DFT results

## copper selenophosphate (Cu3PSe4) in I-42m, Zn replacing Cu (Zn_Cu), Wyckoff position 4d (0, 0.5, 0.25), growth conditions most favorable for the defect
r2SCAN with HSE06 band edges results
remark: further charges may be stable
formation energy with the Fermi level at midgap: 0.73 eV

## Ruddlesden–Popper Nd2Ti2O5S2, antisite O on the S sublattice (O_S), growth conditions most conducive to defect formation
r2SCAN with HSE06 band edges results
formation energy with the Fermi level at midgap: 0.66 eV

## K2AuP in Cmcm, H at an interstitial site (H_i), growth conditions most conducive to defect formation
r2SCAN+rVV10 with HSE06 band edges results
remark: further charges may be stable
formation energy with the Fermi level at midgap: 0.98 eV

## spinel tin nitride in Fd-3m, O replacing N (O_N), chemical potentials set by the host's decomposition products
r2SCAN with HSE06 band edges results
remark: Its formation energy is below zero at every Fermi level, so either the crystal takes up this defect in bulk, or a competing phase that would limit it isn't listed
formation energy with the Fermi level at midgap: -0.99 eV

## Be2Si2As3P in C2, antisite As on the P sublattice (As_P), growth conditions most conducive to defect formation
r2SCAN with HSE06 band edges results
formation energy with the Fermi level at midgap: -0.01 eV

## NdCuS2 in P21/c, F replacing S (F_S), 4e site at (0.09, 0.73, 0.5), most favorable growth conditions for the defect
r2SCAN with HSE06 band edges results
formation energy with the Fermi level at midgap: 1.41 eV

## LiNbO3-type ZnGeO3 in R3c, interstitial H, in the growth that favours it most
r2SCAN with HSE06 band edges results
formation energy with the Fermi level at midgap: 0.17 eV

## Mg2TeSe in Cm, H at an interstitial site (H_i), growth conditions most conducive to defect formation
r2SCAN+rVV10 with HSE06 band edges results
formation energy with the Fermi level at midgap: 1.71 eV